r²SCAN+rVV10 predicts that IrV4Nb in F-43m has a volume of the unit cell (Z = 4) of 335.8 Å³. DFT-LDA gives CuZn3O4 in C2/m a volume of the unit cell of 150.8 Å³, a number of formula units Z of 2 and a volume per atom of 9.426 Å³. rSCAN predicts that Te in Pm-3m has a volume of the unit cell of 32.28 Å³ and a number of atoms in the cell of 1. MACE-MPA-0 (machine-learned potential) predicts that Ti2V2CN in Imm2 has a volume of the unit cell (12 atoms) of 145.6 Å³ and a volume per atom of 12.13 Å³. GGA-PBEsol gives Zr2Al2BaO8 in P-3 a volume of the unit cell (13 atoms) of 228.3 Å³ and a volume per atom of 17.56 Å³. r²SCAN+rVV10 predicts that SnNiLa2S6 in P-3m1 has a volume of the unit cell of 236.9 Å³, a number of formula units Z of 1 and a volume per atom of 23.69 Å³. DFT-LDA gives Bi4Pb2ZnCd in I-4 a volume of the unit cell of 565.2 Å³, a number of formula units Z of 2 and a volume per atom of 35.32 Å³. r²SCAN+rVV10 predicts that SnVS4 in Pmn2_1 has a volume of the unit cell (12 atoms) of 250.1 Å³ and a volume per atom of 20.84 Å³. r²SCAN predicts that Al3GaP4 in P3m1 has a volume of the unit cell of 164.0 Å³ and a number of atoms in the cell of 8. MACE-MPA-0 (machine-learned potential) predicts that Mn2Sr2CP2 in C2/m has a volume of the unit cell of 252.8 Å³ and a number of formula units Z of 2. LAK predicts that A15 trimolybdenum silicide in Pm-3n has a volume of the unit cell of 120.5 Å³, a number of formula units Z of 2 and a volume per atom of 15.06 Å³. GGA-PBEsol predicts that CuAu-type BiNa has a volume of the unit cell (Z = 1) of 55.60 Å³. r²SCAN predicts that Ga2PtPd in P-3m1 has a volume of the unit cell of 67.36 Å³ and a number of formula units Z of 1. PBE0 predicts that orthorhombic iron ditelluride has a volume of the unit cell of 127.3 Å³ and a number of atoms in the cell of 6. HISS+SOC gives PtRh2 in P-3m1 a volume of the unit cell (3 atoms) of 41.86 Å³. MACE-MPA-0 (machine-learned potential) gives Mg2SeTe in P4/mmm a volume of the unit cell of 95.20 Å³ and a number of formula units Z of 1.